Computed values

Ni2VSi in P63/mmc | r2SCAN | cell volume V: 94.72 Å³ | number of atoms in the cell: 8 | volume per atom: 11.84 Å³
Ba2CuPO in P21/m | r2SCAN | unit cell volume (Z = 2): 236.9 Å³
Lu2ScInN in P4/mmm | PET-OMat-S (machine-learned potential) | unit cell volume: 98.44 Å³ | number of formula units Z: 1 | volume per atom: 19.69 Å³
MgRuGe2O6 in C2/m | HSE03 | conventional cell volume (Z = 2): 219.5 Å³
Ba₆AlGa₃Ge₂Si₂ in P1, #1 | PBEsol | unit cell volume: 422.5 Å³ | number of formula units Z: 1
CuAlTeS in I2₁2₁2₁, #24 | r2SCAN | volume of the conventional unit cell: 361.6 Å³ | number of atoms in the cell: 16
Co₃Be₂Ge in P3̄m1, #164 | r2SCAN | volume of the conventional unit cell: 57.42 Å³ | number of formula units Z: 1
wurtzite gallium phosphide | MACE-MPA-0 (machine-learned potential) | unit cell volume: 83.97 Å³ | number of formula units Z: 2
Hf₁₄Os₂₀Ga₁₁ in I4/m, #87 | r2SCAN | cell volume (Z = 2): 1434 Å³
cubic zirconium monophosphide | PET-OMAD-S (machine-learned potential) | volume of the unit cell: 143.3 Å³ | number of atoms in the cell: 8
BaGaSbO in P6₃mc, #186 | r²SCAN+rVV10 | cell volume V: 205.4 Å³ | number of atoms in the cell: 8
MnCo₂Au in Pmm2, #25 | PBE | cell volume: 53.99 Å³ | number of formula units Z: 1
wurtzite boron nitride | PW91 | unit cell volume (Z = 2): 23.79 Å³
CaAgAs in P-6m2 | SCAN | volume of the unit cell (3 atoms): 68.06 Å³
SnWSe₄ in P2/m, #10 | optB88-vdW | cell volume V: 151.4 Å³ | number of atoms in the cell: 6 | volume per atom: 25.23 Å³
Ga₃AlAs₄ in Amm2, #38 | PBE | unit cell volume: 382.1 Å³ | number of formula units Z: 2
Li₃TaS₄ in I4̄2m, #121 | r²SCAN+rVV10 | volume of the unit cell: 341.3 Å³ | number of formula units Z: 2
SbSe in P3̄m1, #164 | r²SCAN+rVV10 | unit cell volume: 336.6 Å³ | number of formula units Z: 6
Ge2In2S5 in P-3m1 | r²SCAN+rVV10 | unit cell volume (Z = 1): 190.5 Å³
ReB in I41/amd | PBEsol | unit cell volume: 159.8 Å³ | number of atoms in the cell: 16
Hf₅P₅O₂ in C2/m, #12 | SevenNet-0 (machine-learned potential) (remark: doubtful: it relaxed to a cell whose proportions differ from the given one's by over 8%) | unit cell volume: 385.0 Å³ | number of formula units Z: 2
Hf₂WSiC₄ in P3m1, #156 | r2SCAN | cell volume: 109.7 Å³ | number of formula units Z: 1
CsGaO₂ in Cm, #8 | r2SCAN | cell volume (Z = 32): 2769 Å³ | volume per atom: 21.63 Å³
MgFe₂Cr₃O₈ in R3̄m, #166 | r2SCAN | volume of the unit cell (hexagonal axes, 42 atoms): 433.0 Å³ | volume per atom: 10.31 Å³